DFT results

Q: What does DFT-r2SCAN give for hexagonal CsBeSb [#194]?
A: The unit cell volume (Z = 2) is 193.4 Å³.

Task: estimate the DFT-r2SCAN result for monoclinic BeGa2O4 [#11].
Answer: cell volume (Z = 2) 157.2 Å³

Q: What does PET-OMAD-S (machine-learned potential) give for 2H-silver aluminate?
A: The unit-cell volume (8 atoms) is 87.75 Å³.

Task: estimate the DFT-PBEsol result for cubic manganese telluride [#225] (remark: not the ground state).
Answer: conventional cell volume 174.7 Å³, number of formula units Z 4 and volume per atom 21.84 Å³